formula & space group & method & remark & result \\
\hline
Hf2HS & P4/nmm & r2SCAN+rVV10 & - & total spin moment 0.00 μB per formula unit \\
teepleite (Na$_{2}$[B(OH)$_{4}$]Cl) & - & r²SCAN & - & total magnetic moment 0.00 μB per formula unit \\
CoPtSi & Pnma, no. 62 & r²SCAN & - & magnetic moment 0.70 μB/formula unit \\
CsIn$_{5}$S$_{8}$ & C2/m, no. 12 & r2SCAN+rVV10 & - & total spin moment 0.00 μB per formula unit \\
PbLu$_{15}$Bi$_{15}$PdO$_{48}$ & R3, no. 146 & r2SCANh & - & net magnetisation per formula unit 0.00 μB \\
Zn$_{5}$N$_{3}$ & C2/m, no. 12 & r²SCAN & - & net magnetisation per formula unit 0.00 μB \\
TmO(OH) & Pmn2$_{1}$, no. 31 & optB86b-vdW & 4f moments left out & net magnetisation per formula unit 0.00 μB \\
Sr$_{3}$Fe$_{2}$MoO$_{9}$ & C2/m, no. 12 & r2SCAN+U & - & net magnetic moment 0.00 μB per formula unit \\